First-principles data

With hybrid DFT (HSE06), we obtain for Be1 S2 [Pa3̄] a calculated smallest direct band-gap energy E_g,dir of 2.54 eV, a mass density of 2.90 g cm⁻³ and an energy relative to competing phases of 303 meV/atom.
Calculations on CaCr₂O₄ (calcium chromite) [C2/m] with r²SCAN+U yield a shear elastic modulus of 66 GPa and a Young modulus of 170 GPa.